Calculated properties

compound; space group; system; functional; remark; highest-frequency Γ mode without LO–TO splitting [1/cm]
ScPt2Ga; P4/mmm; -; GGA-PBEsol; without LO-TO splitting; 303
Ca5SeS4; C2/m; -; r2SCAN meta-GGA; without LO-TO splitting; 280
In2AlNSb2; I-4m2; -; GGA-PBEsol; without LO-TO splitting; 353
B2 CoAl; Pm-3m; +3% shear strain between [001] and [110]; HSEsol; without LO-TO splitting; 374
ZnCdSe2; P-4m2; -; HSE06 hybrid DFT; without LO-TO splitting; 219
Ba2Ag5LaSe5S; Cm; +1% biaxial strain in the (010) plane, other dimensions held; r2SCAN meta-GGA; without LO-TO splitting; 223
Ba4ZrSn2RuO12; R-3m; -; MACE-MPA-0+D3(BJ) (machine-learned potential); without LO-TO splitting; 804
SbAlF6; R-3; -; PET-OMat-S (machine-learned potential); without LO-TO splitting; 584